compound	symmetry	theory	calculated band gap [eV]
Pa₂Li₃KSe₆	C2/m	hybrid DFT (HSE06)	2.06